Computed values

Task: estimate the r2SCAN+rVV10 result for monoclinic AgPuI$_{4}$ (No. 10).
Answer: conventional cell volume (Z = 1) 228.2 Å³

Task: estimate the MACE-MPA-0 (machine-learned potential) result for ScTaAu8 (P4/m).
Answer: conventional cell volume (10 atoms) 178.1 Å³

Task: estimate the PBE0 result for tetragonal Zr$_{8}$Si$_{7}$O$_{28}$(AsO$_{4}$) (No. 82).
Answer: conventional cell volume (Z = 2) 952.3 Å³ and volume per atom 9.920 Å³

Task: estimate the PET-OMat-S (machine-learned potential) result for orthorhombic KBiHf$_{2}$O$_{6}$ (No. 25).
Answer: conventional cell volume (10 atoms) 143.5 Å³